{"formula": "TiCo₆Sn₃Si₃", "sg": "P3m1, no. 156", "xc": "PET-OMat-S (machine-learned potential)", "conventional cell volume (Z = 1) [Å³]": 181.1}